First-principles data

Calculations on ZnSiO3 (zinc metasilicate) (Ibam) (-1% [001] uniaxial strain) with DFT (r2SCAN) yield a relative permittivity ε_r (electronic contribution, averaged over directions) of 2.556 and an isotropically averaged refractive index n(λ → ∞) of 1.599. Measurements on unstrained ZnSiO3 (amorphous) find a refractive index of 1.65 (at 589 nm).
With r2SCAN+D4, we obtain for InCdLiSe3 (Cm) (under biaxial strain of +2.4% in the (001) plane) a relative permittivity ε_r (electronic contribution, averaged over directions) of 5.778 and an isotropically averaged refractive index n(λ → ∞) of 2.404.
With N12, we obtain for Hf2GeS4Se2 (Cm) (remark: doubtful) a relative permittivity ε_r (electronic contribution, averaged over directions) of 10.35 and an isotropically averaged refractive index n(λ → ∞) of 3.217.
With DFT (r2SCAN), we obtain for MgCaSrN6C6O6 (R3) a relative permittivity ε_r (electronic contribution, averaged over directions) of 3.273, an isotropically averaged refractive index n(λ → ∞) of 1.809 and a linear birefringence (e-ray index minus o-ray index) of -0.309.
Calculations on CsInSe2 (C2/c) with r2SCAN+D3(BJ)-ATM yield a relative permittivity ε_r (electronic contribution, averaged over directions) of 4.078 and an isotropically averaged refractive index n(λ → ∞) of 2.019.
Calculations on BiYRa2O6 (C2/m) with DFT (PBEsol) yield a relative permittivity ε_r (electronic contribution, averaged over directions) of 4.921 and an isotropically averaged refractive index n(λ → ∞) of 2.218.
Calculations on Rb5Cs3Te4 (Pm) with DFT (PBEsol) yield a relative permittivity ε_r (electronic contribution, averaged over directions) of 4.176 and an isotropically averaged refractive index n(λ → ∞) of 2.044.
With r2SCAN+D3(BJ), we obtain for Na2CdTiO4 (I-4) a relative permittivity ε_r (electronic contribution, averaged over directions) of 3.169, an isotropically averaged refractive index n(λ → ∞) of 1.780 and a linear birefringence (e-ray index minus o-ray index) of 0.064.
With DFT (r2SCAN), we obtain for Al3Cd3SbAs2Se3 (Cm) a relative permittivity ε_r (electronic contribution, averaged over directions) of 7.734 and an isotropically averaged refractive index n(λ → ∞) of 2.781.
With DFT (r2SCAN), we obtain for IrAsSe (P2_13) a relative permittivity ε_r (electronic contribution, averaged over directions) of 15.17, an isotropically averaged refractive index n(λ → ∞) of 3.895 and a linear birefringence (e-ray index minus o-ray index) of 0.000.
Calculations on Al3Ga2InP6 (P3m1) with DFT (PBEsol) (remark: doubtful) yield a relative permittivity ε_r (electronic contribution, averaged over directions) of 9.428 and an isotropically averaged refractive index n(λ → ∞) of 3.071.
Calculations on AgAlSTe (Cc) with DFT (PBEsol) (remark: doubtful) yield a relative permittivity ε_r (electronic contribution, averaged over directions) of 7.786 and an isotropically averaged refractive index n(λ → ∞) of 2.790.